Task: estimate the DFT-PBE result for 2-nm TiN containing Cl-doped Σ5(210) grain boundaries.
Answer: energy of solution of a Cu atom 1.88 eV